Formula & Symmetry & Functional & Result \\
\hline
tetragonal Ag2 Hg1 Pd4 Zn1 & P4/mmm, no. 123 & r2SCAN meta-GGA & volume of the conventional unit cell 127.7 Å³; number of atoms in the cell 8; volume per atom 15.96 Å³ \\
tetragonal Hf5 W1 & P4/mmm, no. 123 & r2SCAN meta-GGA & volume of the conventional unit cell (6 atoms) 126.9 Å³ \\